We ran r2SCAN on the copper zirconium fluoride Cu2ZrF10 (space group P-6m2, no. 187) and found that its unit cell volume is 524.5 Å³ and its number of atoms in the cell is 39.
We ran PBE on zinc blende SiSn and found that its unit cell volume is 223.4 Å³ and its number of atoms in the cell is 8.